Simulation summary

## KBaSrLa3Ca6 (space group I4mm)
HISS results
unit cell volume: 1159 Å³
number of atoms in the cell: 24
volume per atom: 48.31 Å³

## ordered Zr₀.₈Ti₀.₂N (space group R3̄m)
SevenNet-l3i5 (machine-learned potential) results
unit cell volume (hexagonal axes, 30 atoms): 352.7 Å³

## CTe₂ (carbon ditelluride) (space group Pbcn)
r²SCAN+D3(BJ) results
unit cell volume: 419.3 Å³
number of atoms in the cell: 12
volume per atom: 34.94 Å³

## BrCa₂Sb (space group I4₁/amd)
DFT-r2SCAN results
unit cell volume: 504.6 Å³
number of atoms in the cell: 16
volume per atom: 31.54 Å³

## KSb₂ (space group C2/m)
MACE-MPA-0 (machine-learned potential) results
unit cell volume: 472.0 Å³
number of formula units Z: 4

## Sr3Ta2TiO9 (space group P-3m1)
rev-vdW-DF2 results
unit cell volume (Z = 1): 192.9 Å³
volume per atom: 12.86 Å³

## SrZrIn3Sn3 (space group P4mm)
SevenNet-0 (machine-learned potential) results
unit cell volume (Z = 1): 211.8 Å³

## Sc3InY2N6 (space group Pmmm)
DFT-HSE06 results
unit cell volume: 152.0 Å³
number of atoms in the cell: 12
volume per atom: 12.66 Å³

## Si₄TiZr (space group Amm2)
SevenNet-0 (machine-learned potential) results
unit cell volume: 188.7 Å³
number of formula units Z: 2

## AuPd₂Sn₄ (space group C2/m)
DFT-r2SCAN results
unit cell volume (Z = 2): 310.6 Å³
volume per atom: 22.18 Å³

## Ba₂InSr (space group P4/mmm)
DFT-r2SCAN results
unit cell volume (4 atoms): 201.9 Å³
volume per atom: 50.47 Å³

## AsGaInN (space group P3m1)
MACE-MPA-0 (machine-learned potential) results
unit cell volume: 236.6 Å³
number of atoms in the cell: 12